First-principles data

compound & space group & system & expt. & functional & remark & surface electron affinity χ [eV] \\
\hline
Cu4Ga3AlSe8 & P1 & (001) surface, ending in Se over Ga, Se, Ga, Se, Cu, Se, Cu, Se and Ga, from the bulk band edges & - & hybrid DFT (HSE06) & - & 4.13 \\
monoclinic LuYO$_{4}$ & Cm & (010) surface, d$_{slab}$ = 3.6 Å & - & TM & doubtful: the run may have ended in a false, metastable or unconverged electronic or spin state & 2.49 \\
tetragonal Cu$_{2}$AlBS$_{4}$ & I$\bar{4}$ & (100) surface, d$_{slab}$ = 5.1 Å & - & hybrid DFT (HSE06) & doubtful: the cells may differ in a second way, such as a distortion that only some of them made, so their differences needn't come from the stated change & 3.28 \\
PdP2O6 & Pmna & (210) surface, ending in half a plane of O over PO, from the bulk band edges & - & DFT (r2SCAN) & - & 5.91 \\
hexagonal Ca$_{3}$SeC$_{3}$ & P$\bar{6}$m2 & (11$\bar{2}$0) surface, d$_{slab}$ = 6.1 Å & - & sX-LDA & - & 3.09 \\
rhombohedral Ti$_{2}$Ru$_{3}$As$_{2}$ & R3m & (10$\bar{1}$1) surface, outermost layer half a layer of As, subsurface Ti, from the bulk band edges & - & DFT (r2SCAN) & - & 3.09 \\
β2-Na2ThF6 & - & (10-10) face, t_film = 20.7 Å & - & HISS & - & 0.71 \\
tetragonal Ca$_{2}$MnO$_{4}$ & I4/mmm & (100) surface, outermost layer Ca$_{2}$MnO$_{4}$, subsurface Ca$_{2}$MnO$_{4}$, from the bulk band edges & - & r²SCAN+U & - & 3.83 \\
triclinic CoPO$_{3}$F·3H$_{2}$O & P$\bar{1}$ & (11$\bar{1}$) surface, outermost layer 2 H, subsurface half a layer of O, half a layer of O and PO$_{2}$FH$_{2}$, from the bulk band edges & - & r²SCAN+U+rVV10 & - & 2.50 \\
monoclinic Cs(NH$_{3}$)OH & P2$_{1}$/c & (010) surface, outermost layer H, subsurface N, from the bulk band edges & - & hybrid DFT (HSE06) & - & -0.19 \\
parawollastonite (CaSiO$_{3}$) & - & (100) surface, outermost layer O, subsurface Si, 2 O and O, from the bulk band edges & - & hybrid DFT (HSE06) & - & 2.46 \\
orthorhombic NiNb$_{2}$O$_{6}$ & Pbcn & (100) surface, outermost layer O, subsurface Nb, from the bulk band edges & - & hybrid DFT (HSE06) & - & 6.84 \\
Pr2USe5 & Pnma & (110) surface, ending in Se over Se, Se, Se and 2 Pr, from the bulk band edges & - & r²SCAN+rVV10 & 4f levels left out & 4.61 \\
Ca3CoIrO6 & R-3c & (10-11) surface, ending in O over CaCo, from the bulk band edges & - & DFT (r2SCAN) & - & 3.37 \\
monoclinic Rb$_{2}$Mn$_{3}$O$_{4}$ & C2/c & (010) surface, outermost layer 2 Rb (out of Rb$_{2}$Mn$_{2}$O$_{2}$), subsurface 2 O, Mn$_{2}$O$_{2}$ (out of Rb$_{2}$Mn$_{2}$O$_{2}$) and Mn, from the bulk band edges & - & r²SCAN+U & The ionisation energy lies outside the usual range, so it may be wrong & -0.05 \\
Rb2PdN2O4Cl2 & Cmce & (001) surface, 11.6 Å film & - & DFT (r2SCAN) & - & 4.05 \\
tetragonal LaAgOSe & P4/nmm & (100) surface, d$_{slab}$ = 8.2 Å & - & hybrid DFT (HSE06) & - & 2.32 \\
tetragonal Ca$_{2}$ZnSi$_{2}$O$_{7}$ & P$\bar{4}$2$_{1}$m & (100) surface, outermost layer O, subsurface Ca, from the bulk band edges & - & DFT (r2SCAN) & - & 2.70 \\
monoclinic Zn$_{3}$GeF$_{8}$ & Cm & (010) surface, outermost layer Zn$_{3}$GeF$_{8}$, subsurface Zn$_{3}$GeF$_{8}$, from the bulk band edges & - & DFT (r2SCAN) & - & 2.81 \\
α-Ge$_{3}$N$_{4}$ & - & (10$\bar{1}$0) surface, outermost layer Ge, subsurface Ge and 2 N, from the bulk band edges & - & hybrid DFT (HSE06) & - & 2.80 \\
orthorhombic PbZrO$_{3}$ & - & (010) surface, outermost layer 2 O, subsurface O, from the bulk band edges & - & DFT (r2SCAN) & - & 2.21 \\
tetragonal BaC$_{4}$O$_{4}$ & I4/mcm & (100) surface, outermost layer 2 O, subsurface 2 C, from the bulk band edges & - & DFT (r2SCAN) & - & 2.48 \\
tetragonal Ba$_{3}$SiO$_{5}$ & I4/mcm & (100) surface, outermost layer Ba, subsurface 2 O, from the bulk band edges & - & hybrid DFT (HSE06) & - & -0.99 \\
triclinic As$_{2}$Te$_{3}$O$_{11}$ & P$\bar{1}$ & (010) surface, outermost layer O (out of AsTeO), subsurface O, O, AsTe (out of AsTeO) and O, from the bulk band edges & - & r²SCAN+rVV10 & - & 3.76 \\
orthorhombic InAlS$_{3}$ & Cmc2$_{1}$ & isolated sheet, N = 2 layers & - & HISS & - & 4.24 \\
tetragonal CuAlTeO$_{6}$ & P4$_{2}$nm & (100) surface, outermost layer 3 O, subsurface CuAlTe, pattern: 1 of 2 that end so, from the bulk band edges & - & hybrid DFT (HSE06) & - & 6.84 \\
SrCu2O2 & I41/amd & (100) surface, ending in half a plane of Cu over SrCuO2, from the bulk band edges & - & DFT (r2SCAN) & - & 1.63 \\
orthorhombic BeHgS$_{2}$ & Pmn2$_{1}$ & (010) surface, d$_{slab}$ = 22.9 Å & - & TM & - & 4.17 \\
orthorhombic Sb$_{2}$Se$_{3}$ & Pnma & (100) surface, outermost layer Se, subsurface Sb, from the bulk band edges & Sb2Se3 (Pnma): surface electron affinity = 4.15 eV & hybrid DFT (HSE06) & - & 4.06 \\
tetragonal Cs$_{2}$PoCl$_{2}$Br$_{4}$ & I4/mmm & (101) surface, d$_{slab}$ = 18.8 Å & - & hybrid DFT (HSE06) & - & 3.27 \\
triclinic BiRuO$_{5}$ & P1 & (001) surface, outermost layer O, subsurface 2 O, from the bulk band edges & - & r²SCAN+rVV10 & - & 6.69 \\
BaPt(PO4)2 & C2/m & (001) surface, ending in half a plane of Ba over O, from the bulk band edges & - & hybrid DFT (HSE06) & - & 0.75 \\